Simulation summary

Q: What does HSE06 + SOC give for hexagonal MoSi$_2$?
A: The thermopower S (undoped, T = 300 K) is -46 μV K⁻¹, the thermopower S (undoped, T = 600 K) is -3 μV K⁻¹ and the thermopower S (undoped, T = 900 K) is 41 μV K⁻¹.

Task: estimate the PBEsol result for TiMnFePt (Pmmm) (-2.4% uniaxial strain along [001]).
Answer: magnetization M 1.1 μB/atom

Q: What does r²SCAN+rVV10 give for Cu$_2$Se (C2/m)?
A: The computed E$_{gap}$ is 0.0 eV.
As measured, Cu2Se (phase not stated) has a band gap of 1.4 eV.

Task: estimate the r²SCAN result for BaSr$_4$Ca$_5$ (P4/mmm).
Answer: mean atomic volume 51 Å3/atom

Q: What does r²SCAN give for La$_2$Ir$_4$AlSi$_3$ (P$\bar{4}$m2)?
A: The mean Bader basin volume V$_{Bader}$ of La is 19.4 Å³, the mean Bader basin volume V$_{Bader}$ of Ir is 24.2 Å³, the mean Bader basin volume V$_{Bader}$ of Al is 6.3 Å³ and the mean Bader basin volume V$_{Bader}$ of Si is 12.0 Å³.

Q: What does HSE06 give for V$_{Ge}$ in BeGeN$_2$ (Pna2$_1$) (remark: further charges may be stable)?
A: The ε(+4/+3) − E$_v$ is 0.38 eV, the E$_c$ − ε(+4/+3) is 4.65 eV, the ε(+3/+2) − E$_v$ is 0.60 eV, the E$_c$ − ε(+3/+2) is 4.43 eV, the ε(+2/+1) − E$_v$ is 1.29 eV and the E$_c$ − ε(+2/+1) is 3.74 eV.

Task: estimate the r²SCAN result for TiWN2 (Pnma).
Answer: volumetric mass density 10.79 g cm⁻³, cohesive energy 6.58 eV per atom and DOS at E$_F$ 0.36 per eV per atom

Q: What does r²SCAN give for Nb$_3$V$_8$Ru (R3m)?
A: The unscreened free-electron (Drude) plasma energy is 3.56 eV, the energy of the lowest-lying plasmon is 10.11 eV, the LSPR quality factor −ε′/ε″ (λ = 633 nm) is 0.03, the percentage of solar radiation absorbed by an opaque slab is 37 %, the VLT (10 nm film) is 13 % and the spectral width of the indefinite-permittivity range is 0.00 eV.